Computed values

crystal	space group	system	theory	linear specific heat coefficient γ [mJ/(mol K²)]
tetragonal RhCo2Ir2Al5	P4/mmm	on the lattice of RhCo2Ni2Al5	PBEsol+DMFT	11.43
cubic ZrRu2In	Fm-3m	-	PBEsol+DMFT	11.216